r2SCAN gives V₃Mn₂Al (P4mm, No. 99) a unit cell volume of 81.00 Å³, a number of atoms in the cell of 6 and a volume per atom of 13.50 Å³.
PET-MAD-S 1.6 (machine-learned potential) predicts that BaAlSi (P6̄m2, No. 187) has a conventional cell volume (3 atoms) of 83.06 Å³.
r²SCAN+rVV10 predicts that C10H10Br4I2N2O2U (P-1) has a cell volume V (31 atoms) of 493.5 Å³ and a volume per atom of 15.92 Å³.
PBE predicts that KLaTi2O6 (Amm2) has a conventional cell volume (20 atoms) of 246.7 Å³.
PBEsol predicts that Sc₄Ge₂C (I4/mmm, No. 139) has a volume of the unit cell of 259.0 Å³ and a number of atoms in the cell of 14.
r2SCAN predicts that HfWTiC₃ (P3m1, No. 156) has a volume of the conventional unit cell (Z = 1) of 65.53 Å³ and a volume per atom of 10.92 Å³.
r²SCAN+rVV10 gives MoMnIr₆ (P6̄m2, No. 187) a volume of the conventional unit cell (Z = 1) of 112.5 Å³ and a volume per atom of 14.06 Å³.
r2SCAN gives InGaO₂ (P2₁/m, No. 11) a volume of the unit cell of 1004 Å³ and a number of formula units Z of 18.
r2SCAN gives NdBi2AuO4 (P4/mmm) a volume of the unit cell (Z = 1) of 140.4 Å³.
r2SCAN predicts that In₅Ga₅Sn (P6̄m2, No. 187) has a unit cell volume (Z = 1) of 255.9 Å³ and a volume per atom of 23.26 Å³.
r2SCAN gives SrCdSbH (P3m1, No. 156) a conventional cell volume of 96.52 Å³, a number of atoms in the cell of 4 and a volume per atom of 24.13 Å³.
PBEsol predicts that CaFeRhP₂ (C2, No. 5) (remark: doubtful: it relaxed to a cell whose proportions differ from the given one's by over 8%) has a unit cell volume of 437.6 Å³, a number of formula units Z of 6 and a volume per atom of 14.59 Å³.
PET-OMAD-S (machine-learned potential) gives Ta₃Ag (Pm3̄n, No. 223) a cell volume V of 138.4 Å³ and a number of formula units Z of 2.
HISS predicts that W2Mo3Ni (Cm) has a cell volume V of 178.5 Å³ and a number of atoms in the cell of 12.
rVV10 predicts that GeF₄ (I4̄3m, No. 217) has a conventional cell volume of 154.6 Å³ and a number of atoms in the cell of 10.
optB88-vdW predicts that CaCu₃ (R3̄m, No. 166) has a cell volume V (hexagonal axes) of 217.9 Å³, a number of atoms in the cell of 12 and a volume per atom of 18.16 Å³.
PBEsol predicts that W8SiCN6 (Fmm2) has a unit cell volume (64 atoms) of 688.2 Å³.
HSE06 predicts that BaSr3Te4 (Pm-3m) has a cell volume of 314.2 Å³ and a number of formula units Z of 1.
r²SCAN+rVV10 gives ZrBr₂Cl₂ (P2/c, No. 13) a cell volume (10 atoms) of 301.8 Å³ and a volume per atom of 30.18 Å³.
SevenNet-0 (machine-learned potential) gives Nb₂SiS (Imm2, No. 44) a cell volume V (8 atoms) of 131.9 Å³.
rev-vdW-DF2 predicts that YGe₂InTe₅ (P3m1, No. 156) has a cell volume V (9 atoms) of 271.2 Å³.
HSE06 gives La2Ti2O7 (Cmc21) a volume of the conventional unit cell (Z = 4) of 555.7 Å³.
r2SCAN gives Y6SeO12 (R-3) a volume of the conventional unit cell (hexagonal axes, 57 atoms) of 751.8 Å³.
r2SCAN predicts that Rb2Ti4O9 (P63/m) has a unit cell volume of 477.6 Å³ and a number of formula units Z of 2.